Computed values

- aluminium telluride (Al2Te3) (#146): PET-OMAD-S (machine-learned potential) cell volume V (hexagonal axes) 926.3 Å³, number of atoms in the cell 30